Calculated properties

Calculations on Tl2ZnPdF6 (P4/mmm) with r²SCAN yield a unit cell volume (10 atoms) of 150.0 Å³. With r²SCAN, we obtain for VNi2Al (Fm-3m) a unit-cell volume of 190.0 Å³ and a number of formula units Z of 4. With PBEsol, we obtain for Ca2FeNbO6 (P4/mmm) a cell volume V (10 atoms) of 115.9 Å³ and a volume per atom of 11.59 Å³. Calculations on Na2MgSi (P4/nmm) with r²SCAN yield a unit cell volume (Z = 2) of 166.1 Å³. Calculations on EuGe2-type calcium disilicide (P-3m1) with PBEsol yield a unit-cell volume (Z = 1) of 62.51 Å³. Calculations on Ca2AgSn (Fm-3m) with r²SCAN-L yield a unit cell volume of 424.0 Å³ and a number of atoms in the cell of 16. Calculations on Ge2SnS2Te (Imm2) with AM05 yield a cell volume V (Z = 2) of 286.9 Å³. Calculations on Ca2HfZrSb4 (P2/m) with r²SCAN yield a conventional cell volume of 225.1 Å³ and a number of formula units Z of 1.